r2SCAN+rVV10 predicts that SnGeTe2 in R-3m has a K_0 of 50 GPa.

r²SCAN gives SnMnZr in Pnma, orthorhombic a magnetization M of 0.0 Bohr magnetons per atom.